Computed values

Crystal & Symmetry & Case & Functional & Remark & Result & measured \\
\hline
Ca3AlP3 & Pnma & Al on Ca's site, site 4c at 0.27 0.25 0.29 & HSE06 & - & (+/0) level relative to the valence band maximum 1.54 eV; (+/0) level's depth below the conduction band minimum 0.02 eV & - \\
CaMgF4 & C2/c & - & r2SCAN & - & dE_g/dP 61.1 meV/GPa; theoretical V(dE_g/dV) -5.16 eV; theoretical change in the smallest direct energy gap per unit volumetric strain -5.25 eV; B 84.4 GPa & - \\
Ce3Pd3Bi4 & I-43d & - & PBEsol & - & atomic volume 24.2 Å³ per atom & - \\
RbOH·H2O & P2_1/c & - & r2SCAN shifted to the HSE06 gap & - & long-wavelength index of refraction 1.51; clamped-ion dielectric permittivity ε(∞) 2.29; index of refraction n for 589 nm light 1.52; long-wavelength birefringence 0.030; birefringence at a wavelength of 589 nm 0.032; V-number 70 & - \\
Gd2TiRuO7 & Fd-3m & random alloy & r2SCAN & - & atomic volume 12.1 Å³ per atom & - \\
WMo3S8 & P-6m2 & - & r2SCAN+SOC & The undoped crystal's own electrons and holes change the coefficient by 10 μV/K or more up to 10¹⁸ per cm³ at 900 K, and the second set's often at heavier doping and lower temperature too. Those values hang on the gap, and on giving electrons and holes the same relaxation time. r2SCAN usually makes a gap too narrow & Seebeck coefficient α at 600 K without doping -141 μV/K; Seebeck coefficient α at 900 K without doping -72 μV/K & - \\
In2Te3 & I41md & - & HSE06 & - & theoretical electronic band gap 1.93 eV & In2Te3 (α, F-43m): band gap 1.03 eV (300 K, indirect, optical) \\
Cs2BaCl4 & Pbam & - & r2SCAN+rVV10 & - & mean Bader effective charge QB of Cs 0.86 e; mean Bader effective charge QB of Ba 1.61 e; mean Bader effective charge QB of Cl -0.83 e & - \\
MgV6O15 & P1 & - & r2SCAN+U & - & theoretical electronic band gap 0.00 eV & - \\
Cu2SO4 & C2/c & for T = 300 K & r2SCAN & - & lattice thermal conductivity κL of an individual 100 nm crystallite along the b axis 0.51 W/(m·K) & - \\
SrMn2CrF8 & Cmmm & - & r2SCAN+U & - & Vzz(Sr) -7.19 ×10²¹ V/m²; EFG asymmetry (Sr) 0.99; magnitude of e²qQ/h at the Sr site 53.0 MHz; highest Sr NQR frequency 8.10 MHz; Vzz(Mn) 2.54 ×10²¹ V/m²; EFG asymmetry (Mn) 0.95 & - \\
C5H14Cl4N3Sb & P-1 & - & r2SCAN+rVV10 & - & theoretical electronic band gap 3.91 eV & - \\
CaHgSi & F-43m & - & HSE06 with spin-orbit coupling & - & bandgap calculated using HSE06 with SOC 0.35 eV; E_inv (HSE06, negative for inverted bands) 0.35 eV & - \\
TiMo4Cr & C2/m & - & r2SCAN+SOC & - & orbital magnetic moment of titanium with spins along the b axis -0.005 μ_B & - \\
HfZr3O & Pm-3m & - & BEEF-vdW & - & E_f -1.10 eV atom⁻¹ & - \\
La3Pd5Si & Imma & - & r2SCAN & - & La 5d orbital occupancy per atom 2.1; occupied La 5d band centre relative to EF -2.39 eV; La 4f orbital occupancy per atom 0.2; occupied La 4f band centre relative to EF -2.27 eV; Pd 4d orbital occupancy per atom 9.2; occupied Pd 4d band centre relative to EF -3.20 eV & - \\